| compound | space group | system | functional | result |
|---|---|---|---|---|
| orthorhombic V2O5 | Pmmn, orthorhombic | -1% equibiaxial strain in (001) | DFT-PBEsol | energy relative to the unstrained cell 1.986 meV/atom; mean in-plane stress, positive in tension -2.482 GPa |
| Ta3Ru4Cu | Pmmm, orthorhombic | +4.5% [001] uniaxial strain | MACE-MPA-0 (machine-learned potential) | energy relative to the unstrained cell 21.21 meV/atom; uniaxial stress, positive in tension 9.623 GPa |
| ZrO2 | P42/nmc, tetragonal | +1.5% shear deformation between [100] and [001] | PET-OMat-S+D3(BJ) (machine-learned potential) | energy relative to the unstrained cell 0.234 meV/atom; shear stress 0.467 GPa |
| CuBS2 | I-42d | +1.6% biaxial strain in the (100) plane | PET-OMAD-S (machine-learned potential) | energy relative to the unstrained cell 3.778 meV/atom; mean in-plane stress, positive in tension 2.745 GPa |
| SbSe2 | C2/m | +1% biaxial strain in the (001) plane | PET-OMAD-S+D3(BJ) (machine-learned potential) | energy relative to the unstrained cell 1.407 meV/atom; mean in-plane stress, positive in tension 0.934 GPa |
| c-BN | - | -2.4% [001] uniaxial strain | DFT-r2SCAN | energy relative to the unstrained cell 8.283 meV/atom; uniaxial stress, positive in tension -18.12 GPa |
| IrN2 | P21/c | -0.75% biaxial strain in the (100) plane | PET-MAD-S 1.6 (machine-learned potential) | energy relative to the unstrained cell 2.699 meV/atom; mean in-plane stress, positive in tension -6.218 GPa |
| HfSiO4 | F-43m | -1.2% uniaxial strain along [110] | DFT-r2SCAN | energy relative to the unstrained cell 0.710 meV/atom; uniaxial stress, positive in tension -0.818 GPa |
| In2SbGaAlAs5 | Cm | +3% uniaxial strain along [001] | SevenNet-0 (machine-learned potential) | energy relative to the unstrained cell 2.860 meV/atom; uniaxial stress, positive in tension 1.111 GPa |
| Cs2PoI6 | Fm-3m, cubic | +4.5% equibiaxial strain in (110), other strain components zero | r2SCAN+D3(BJ) | energy relative to the unstrained cell 14.02 meV/atom; mean in-plane stress, positive in tension 0.925 GPa |
| AcSBr | P4/nmm, tetragonal | uniaxially strained by +2.4% along [001], zero transverse strain | r2SCAN+SOC | energy relative to the unstrained cell 4.868 meV/atom; uniaxial stress, positive in tension 1.984 GPa |
| SiCN2 | Pmn21 | +3% biaxial strain in the (001) plane, other dimensions held | DFT-r2SCAN | energy relative to the unstrained cell 26.83 meV/atom; mean in-plane stress, positive in tension 15.84 GPa |